DFT results

Ba3CaSe4 in Cmmm by r2SCAN+rVV10 => constant-volume heat capacity at 50 K 98.4 J/(mol K), constant-volume heat capacity at 100 K 162.4 J/(mol K), constant-volume heat capacity at 200 K 188.8 J/(mol K), constant-volume heat capacity at 298 K 194.4 J/(mol K), constant-volume heat capacity at 600 K 198.4 J/(mol K), constant-volume heat capacity at 1000 K 199.2 J/(mol K)
ScGaO in #147 by PET-MAD, harmonic, on a structure that the potential relaxed and DFT didn't => ω_upper/ω_lower of the lowest phonon gap (MLIP, 1 if none) 1, zero-point vibrational energy (ZPVE) from a machine-learning interatomic potential 49.0 meV atom⁻¹, vibrational entropy at 298 K from a machine-learning potential 74.7 J/(mol K)
Sr3Ca12Ag in #123 by r2SCAN meta-GGA => formation energy relative to the convex hull 73 meV atom⁻¹, cohesive energy 2.05 eV per atom, DOS(E_F) 1.17 per eV per atom, unrenormalised electronic heat capacity coefficient 44.3 mJ/(mol K²), density ρ 2.07 g/cm³
Mg2IrSn2 in #12 by r2SCAN meta-GGA => formation energy relative to the convex hull 73 meV atom⁻¹, cohesive energy 3.70 eV per atom, DOS(E_F) 0.36 per eV per atom, unrenormalised electronic heat capacity coefficient 4.25 mJ/(mol K²), density ρ 7.36 g/cm³, SOC-corrected formation energy -0.281 eV per atom
Au14InSn in #123 by r2SCAN meta-GGA => formation energy relative to the convex hull 32 meV atom⁻¹, cohesive energy 3.37 eV per atom, DOS(E_F) 0.27 per eV per atom, unrenormalised electronic heat capacity coefficient 10.1 mJ/(mol K²), density ρ 17.16 g/cm³, SOC-corrected formation energy -0.017 eV per atom
Pd2InBi in #57 by r2SCAN meta-GGA => formation energy relative to the convex hull 51 meV atom⁻¹, cohesive energy 3.62 eV per atom, DOS(E_F) 0.39 per eV per atom, unrenormalised electronic heat capacity coefficient 3.68 mJ/(mol K²), density ρ 10.46 g/cm³, SOC-corrected formation energy -0.364 eV per atom
Ga5Sn4 in I4/mmm by r2SCAN meta-GGA => formation energy relative to the convex hull 216 meV atom⁻¹, cohesive energy 2.81 eV per atom, DOS(E_F) 0.40 per eV per atom, unrenormalised electronic heat capacity coefficient 8.55 mJ/(mol K²), density ρ 6.80 g/cm³, SOC-corrected formation energy 0.219 eV per atom
Y2V2O7 in #2 by r2SCAN+U => lattice vibrational entropy at 50 K 13 J/(mol K), lattice vibrational entropy at 100 K 52 J/(mol K), lattice vibrational entropy at 200 K 141 J/(mol K), lattice vibrational entropy at 298 K 216 J/(mol K), lattice vibrational entropy at 600 K 380 J/(mol K), lattice vibrational entropy at 1000 K 513 J/(mol K)
LaGaBiSb in #20 by r2SCAN+rVV10 => formation energy relative to the convex hull 14 meV atom⁻¹, cohesive energy 3.92 eV per atom, DOS(E_F) 0.17 per eV per atom, unrenormalised electronic heat capacity coefficient 1.60 mJ/(mol K²), density ρ 7.83 g/cm³, SOC-corrected formation energy -0.761 eV per atom
Ba3Fe2PdO9 in #164 by r2SCAN+U => formation energy relative to the convex hull 74 meV atom⁻¹, DOS(E_F) 0.60 per eV per atom, unrenormalised electronic heat capacity coefficient 21.3 mJ/(mol K²), density ρ 6.73 g/cm³
IrPdAl2 in #123 by r2SCAN meta-GGA => formation energy relative to the convex hull 21 meV atom⁻¹, cohesive energy 5.56 eV per atom, DOS(E_F) 0.21 per eV per atom, unrenormalised electronic heat capacity coefficient 1.96 mJ/(mol K²), density ρ 10.55 g/cm³, SOC-corrected formation energy -0.944 eV per atom
Pd3GeBi2 in Cmc21 by r2SCAN meta-GGA => formation energy relative to the convex hull 40 meV atom⁻¹, cohesive energy 3.79 eV per atom, DOS(E_F) 0.31 per eV per atom, unrenormalised electronic heat capacity coefficient 4.38 mJ/(mol K²), density ρ 11.03 g/cm³, SOC-corrected formation energy -0.289 eV per atom
La8Sb4Te3 in C2/m by r2SCAN+rVV10 => formation energy relative to the convex hull 75 meV atom⁻¹, cohesive energy 5.03 eV per atom, DOS(E_F) 0.54 per eV per atom, unrenormalised electronic heat capacity coefficient 19.2 mJ/(mol K²), density ρ 6.11 g/cm³, SOC-corrected formation energy -1.524 eV per atom
Zr2Ni2GeSb(110) slab in #122, 4.2 Å thick by PBEsol+DMFT => electronic specific heat coefficient 31.008 mJ/(mol K²)
Sr3TeS2 in #164 by r2SCAN+rVV10 => constant-volume heat capacity at 50 K 54.6 J/(mol K), constant-volume heat capacity at 100 K 107.4 J/(mol K), constant-volume heat capacity at 200 K 136.8 J/(mol K), constant-volume heat capacity at 298 K 143.4 J/(mol K), constant-volume heat capacity at 600 K 148.2 J/(mol K), constant-volume heat capacity at 1000 K 148.8 J/(mol K)
YOs2Si2 in #139 by r2SCAN meta-GGA => lattice vibrational entropy at 50 K 12.0 J/(mol K), lattice vibrational entropy at 100 K 43.5 J/(mol K), lattice vibrational entropy at 200 K 99.5 J/(mol K), lattice vibrational entropy at 298 K 141.0 J/(mol K), lattice vibrational entropy at 600 K 222.0 J/(mol K), lattice vibrational entropy at 1000 K 284.5 J/(mol K)